## amorphous Hf90La10 oxide
r²SCAN+rVV10 results
remark: a learned potential made the glass; this method failed its lab check; its conductivities tend to be low
100 K thermal conductivity by the Allen-Feldman (AF) method: 0.417 W/m·K
150 K thermal conductivity by the Allen-Feldman (AF) method: 0.571 W/m·K
200 K thermal conductivity by the Allen-Feldman (AF) method: 0.687 W/m·K
250 K thermal conductivity by the Allen-Feldman (AF) method: 0.771 W/m·K
400 K thermal conductivity by the Allen-Feldman (AF) method: 0.905 W/m·K
500 K thermal conductivity by the Allen-Feldman (AF) method: 0.946 W/m·K

## BN(110) [F-43m]/GaSb(110) [F-43m] interface
r²SCAN+rVV10 results
work of separation W_sep: 0.30 J/m²
shortest interatomic distance across the interface: 3.12 Å
interface dipole (ID): 0.41 eV

## VNaRb2OF5 in I4mm
r²SCAN+U results
local magnetic moment on V: 0.75 Bohr magnetons
local magnetic moment on O: -0.11 Bohr magnetons

## alpha-ZnP2O6, Li-on-Zn substitution (Li_{Zn})
HSE results
remark: further charges may be stable
ε(-1/0) − Ev: 0.79 eV
Ec − ε(-1/0): 6.29 eV

## BeMgGe2As4 in I-4, on the lattice of MgBeSi2As4
HISS results
calculated minimum direct band gap: 1.900 eV

## K4La3ScTe8 in R-3m
r²SCAN+rVV10 results
cell volume per atom: 36.9 Å³ per atom

## Ta3TiC2As2 in P3m1
r²SCAN results
nearest-neighbour Ti–C distance: 2.19 Å
nearest-neighbour Ta–C distance: 2.22 Å
nearest-neighbour Ti–As distance: 2.62 Å
nearest-neighbour Ta–As distance: 2.64 Å

## Sb2PS2 in C2/m
r²SCAN+SOC results
CBM effective mass: 0.20 m_e

## AlFe5Ti4(101) slab in P4/mmm, TiFe-terminated, with TiFe and FeAl beneath
r²SCAN results
work function Φ: 3.56 eV

## Zr2HfYP4 in P2/m
r²SCAN results
average net Bader charge per Y atom: 1.74 e
average net Bader charge per Hf atom: 1.85 e
average net Bader charge per Zr atom: 1.77 e
average net Bader charge per P atom: -1.78 e

## FeLi2P2O7 in P21
r²SCAN+U results
hole effective mass mh* at 4° from [100]: 46 m_e

## InZnPd2 in P4/mmm
r²SCAN results
volume-normalized absorption cross section of a small nanosphere in water (400–700 nm): 34 μm²/μm³
volume-normalized absorption cross section of a small nanosphere in water (700–1350 nm): 2.0 μm²/μm³

## non-crystalline Bi2O3-ZrO2-BaO (molar ratio 43.9:44.6:11.5)
r²SCAN+rVV10 results
remark: a learned potential made the glass; the cells have voids
ρ: 7.13 g/cm³

## W2CuBiO8 in P-1, Mg-on-Cu substitution (Mg_{Cu}), in the growth that favours it most
r²SCAN with HSE06 band edges results
remark: further charges may be stable
E_form (EF at midgap): 0.97 eV

## TiVRu2 in Fm-3m
r²SCAN results
intraband plasma frequency: 3.15 eV
RMS Fermi velocity: 2.70 ×10⁵ m/s
product of resistivity and mean free path: 15.0 ×10⁻¹⁶ Ω m²

## MgH6S4O16 in P21/c
HSE results
calculated band gap Eg: 8.30 eV